Calculated properties

P-type conduction in monoclinic Ba2GaSnP (P21/m) was studied in r2SCAN + spin-orbit coupling (remark: The undoped crystal's own electrons and holes change the coefficient by 10 μV/K or more up to 10¹⁹ per cm³ at 300 K, up to 10²⁰ at 600 K and up to 10²⁰ at 900 K, and the second set's often at heavier doping and lower temperature too. Those values hang on the gap, and on giving electrons and holes the same relaxation time. r2SCAN usually makes a gap too narrow. HSE06 gives these bands a gap of 0.25 eV), where its Seebeck coefficient (1e+18 cm⁻³ doping, 900 K) equals 27 μV K⁻¹, its Seebeck coefficient (1e+19 cm⁻³ doping, 900 K) equals 34 μV K⁻¹, its Seebeck coefficient (1e+20 cm⁻³ doping, 900 K) equals 85 μV K⁻¹ and its Seebeck coefficient (1e+21 cm⁻³ doping, 900 K) equals 47 μV K⁻¹.
Within r2SCAN + spin-orbit coupling, n-type carriers in rhombohedral ScSb3Te6 (R-3m) (remark: The undoped crystal's own electrons and holes change the coefficient by 10 μV/K or more up to 10¹⁸ per cm³ at 600 K and up to 10¹⁹ at 900 K, and the second set's often at heavier doping and lower temperature too. Those values hang on the gap, and on giving electrons and holes the same relaxation time. r2SCAN usually makes a gap too narrow. HSE06 gives these bands a gap of 0.87 eV) is found to have a Seebeck coefficient (1e+18 cm⁻³ doping, 900 K) of -96 μV K⁻¹, a Seebeck coefficient (1e+19 cm⁻³ doping, 900 K) of -326 μV K⁻¹, a Seebeck coefficient (1e+20 cm⁻³ doping, 900 K) of -279 μV K⁻¹ and a Seebeck coefficient (1e+21 cm⁻³ doping, 900 K) of -114 μV K⁻¹.
Within HSE06 + spin-orbit coupling, n-type carriers in tetragonal ThSiS (I4/mmm) is found to have a Seebeck coefficient (1e+18 cm⁻³ doping, 900 K) of 55 μV K⁻¹, a Seebeck coefficient (1e+19 cm⁻³ doping, 900 K) of 55 μV K⁻¹ and a Seebeck coefficient (1e+20 cm⁻³ doping, 900 K) of 50 μV K⁻¹.
Holes in MgSO4·5H2O (P-1) was studied in r2SCAN + spin-orbit coupling (remark: The holes are so heavy that they may hop rather than move in bands, which the calculation assumes), where its Seebeck coefficient (1e+18 cm⁻³ doping, 900 K) equals 882 μV K⁻¹, its Seebeck coefficient (1e+19 cm⁻³ doping, 900 K) equals 683 μV K⁻¹, its Seebeck coefficient (1e+20 cm⁻³ doping, 900 K) equals 485 μV K⁻¹ and its Seebeck coefficient (1e+21 cm⁻³ doping, 900 K) equals 288 μV K⁻¹.